First-principles data

1. KVMoF6 (space group F-43m): HSE06 total magnetic moment 0.00 μB per formula unit
2. Mo3Se3Br (space group R-3): r2SCAN (remark: the magnetic order is undecided) total magnetic moment 0.00 μB/formula unit
3. HgMnSe2 (space group R3m): optB88-vdW (remark: not the ground state) magnetic moment per formula unit 4.99 μB
4. CrFeIr6 (space group Pmma): BEEF-vdW (remark: not the ground state) net moment per formula unit 4.18 μB
5. CrNi2Te4 (space group C2/m): r2SCAN (remark: another spin order may be lower) total spin moment per formula unit 2.42 μB
6. CoVO3 (space group Cc): r²SCAN+U total magnetic moment 0.00 μB per formula unit
7. Fe4Co2NiPd (space group Pmma): PBEsol (remark: another spin order may be lower) net moment per formula unit 14.40 μB
8. Ni2Sn (space group P63/mmc): BEEF-vdW magnetic moment 0.00 μB/formula unit
9. WMoCo6 (space group P4/mmm): PBEsol (remark: another spin order may be lower) net magnetic moment 1.29 μB per formula unit
10. Na2La2SnGe (space group Pmm2): r2SCAN magnetic moment per formula unit 0.00 μB
11. V5MoSi2 (space group P-4m2): r2SCAN (remark: the magnetic order is undecided) total magnetic moment 0.63 μB per formula unit
12. HfFe5 (space group F-43m): PBE magnetic moment per formula unit 10.59 μB
13. NaCa2 (space group I4/mmm): PBEsol total magnetic moment per formula unit 0.00 μB
14. Rb2PbO3 (space group Cmc21): r2SCAN magnetic moment 0.00 μB per formula unit
15. GdBO3 (space group P-1): r2SCAN magnetic moment 0.00 μB per formula unit
16. AlB2-type ZrB2 (space group P6/mmm): r2SCAN total spin moment per formula unit 0.00 μB